* Al₂MgGeN₄ in Pmn2₁, orthorhombic, temperature: 300: r2SCAN lattice thermal conductivity along the most conductive direction at 300 K (BTE, r2SCAN) 91.69 W/mK, Tr(κL)/3 of the isotopically pure material at 300 K (BTE, r2SCAN functional) 97.17 W/mK, Γ_4ph/Γ_total of heat-carrying phonons at 300 K (r2SCAN, BTE) 1.6 %, cutoff MFP giving half of the total lattice thermal conductivity at 300 K by the BTE with the r2SCAN meta-GGA 357.4 nm, κph,a (300 K, r2SCAN BTE) 91.69 W/mK, phonon thermal conductivity along b at 300 K from r²SCAN Boltzmann transport calculations 83.56 W/mK